DFT results

Within r²SCAN, La5Ru19P12 (P-62m) is found to have an energy above hull of 4 meV/atom, a cohesive energy of 5.89 eV/atom, a states at Fermi level of 0.48 per eV per atom, an unenhanced Sommerfeld coefficient of 40.3 mJ/(mol K²) and a density of 8.92 g/cm³.